Computed values

- orthorhombic La2(SeO3)3 [Pnma, no. 62], O vacancy, crystallographic site 8d, x/a = 0.07, y/b = 0.04, z/c = 0.85: r2SCAN with HSE06 band edges (remark: further charges may be stable) ZPL of the conduction-band-to-defect transition (initial charge state +1) 2.86 eV, lattice reorganization energy λ (e⁻ capture, initial q = +1) 1.05 eV, average phonon energy for electron capture in charge state +1 63 meV, lower bound to the Huang-Rhys S factor for electron capture at a centre in charge state +1 16.8, classical electron capture barrier for charge state +1 0.78 eV, emission peak energy for radiative electron capture in charge state +1 1.81 eV
- monoclinic CaAl2O4 [P2_1/m, no. 11], Ca antisite on the Al site, Wyckoff 2e, x = 0.35, y = 0.25, z = 0.87: r2SCAN with HSE06 band edges (remark: further charges may be stable) ZPL of the conduction-band-to-defect transition (initial charge state 0) 5.28 eV, lattice reorganization energy λ (e⁻ capture, initial q = 0) 1.30 eV, average phonon energy for electron capture in charge state 0 75 meV, lower bound to the Huang-Rhys S factor for electron capture at a centre in charge state 0 17.2, classical electron capture barrier for charge state 0 3.05 eV, emission peak energy for radiative electron capture in charge state 0 3.98 eV
- orthorhombic ordered Sb2Se1.5S1.5 [Pmc2_1, no. 26], S vacancy, 2b position, fractional coordinates 0.5, 0.45, 0.27: r2SCAN+rVV10 with HSE06 band edges (remark: further charges may be stable) ZPL of the conduction-band-to-defect transition (initial charge state +1) 0.80 eV, lattice reorganization energy λ (e⁻ capture, initial q = +1) 0.67 eV, average phonon energy for electron capture in charge state +1 12 meV, lower bound to the Huang-Rhys S factor for electron capture at a centre in charge state +1 58.1, classical electron capture barrier for charge state +1 0.01 eV
- A-type Dy2O3, Ca dopant on a Dy site: r2SCAN with HSE06 band edges ZPL of the conduction-band-to-defect transition (initial charge state 0) 5.00 eV, lattice reorganization energy λ (e⁻ capture, initial q = 0) 1.03 eV, average phonon energy for electron capture in charge state 0 45 meV, lower bound to the Huang-Rhys S factor for electron capture at a centre in charge state 0 22.8, classical electron capture barrier for charge state 0 3.84 eV, emission peak energy for radiative electron capture in charge state 0 3.97 eV
- tetragonal TbPO4, C dopant on an O site: r2SCAN with HSE06 band edges (remark: further charges may be stable) ZPL for capture of a valence-band hole (initial charge state -1) 4.18 eV, lattice relaxation energy for hole capture by the -1 charge state 1.07 eV, average phonon energy ⟨ħω⟩ for hole trapping at a defect of charge -1 82 meV, lower-bound estimate of the Huang–Rhys parameter S for hole trapping in charge state -1 13.0, classical NMP hole-capture barrier (initial charge state -1) 2.28 eV, PL band maximum ħω_max for radiative capture of a VBM hole in charge state -1 3.12 eV
- monoclinic Bi3In5S12 [C2/m, no. 12], Pr dopant on a Bi site, Wyckoff 4i, at 0.32 0 0.77 in direct coordinates: r2SCAN with HSE06 band edges ZPL for capture of a valence-band hole (initial charge state +1) 1.08 eV
- orthorhombic Be2PN3 [Cmc2_1, no. 36], Be vacancy: r2SCAN with HSE06 band edges ZPL of the conduction-band-to-defect transition (initial charge state -1) 3.77 eV, lattice reorganization energy λ (e⁻ capture, initial q = -1) 0.87 eV, average phonon energy for electron capture in charge state -1 106 meV, lower bound to the Huang-Rhys S factor for electron capture at a centre in charge state -1 8.2, classical electron capture barrier for charge state -1 2.41 eV, emission peak energy for radiative electron capture in charge state -1 2.90 eV
- monoclinic Cu2ZnSiSe2S2 [C2, no. 5], P dopant on a Si site: r2SCAN with HSE06 band edges ZPL for capture of a valence-band hole (initial charge state 0) 1.19 eV, lattice relaxation energy for hole capture by the 0 charge state 0.37 eV, average phonon energy ⟨ħω⟩ for hole trapping at a defect of charge 0 25 meV, lower-bound estimate of the Huang–Rhys parameter S for hole trapping in charge state 0 14.5, classical NMP hole-capture barrier (initial charge state 0) 0.46 eV, PL band maximum ħω_max for radiative capture of a VBM hole in charge state 0 0.82 eV